Simulation summary

Task: estimate the r2SCAN meta-GGA result for cubic Ta-W-Cr compound Ta2WCr (space group Fm-3m).
Answer: density of states at the Fermi level 0.88 per eV per atom

Q: What does r2SCAN meta-GGA give for orthorhombic La-Cu-Ga compound LaCu5Ga2 (space group Immm)?
A: The density of states at the Fermi level is 0.42 per eV per atom.

Task: estimate the r²SCAN+rVV10 result for monoclinic copper zinc telluride (Cu2ZnTe3) (space group Cc).
Answer: density of states at the Fermi level 0.62 per eV per atom

Task: estimate the r²SCAN+rVV10 result for orthorhombic ClCrTb8Te13 (space group Cmc2_1).
Answer: density of states at the Fermi level 0.038 per eV per atom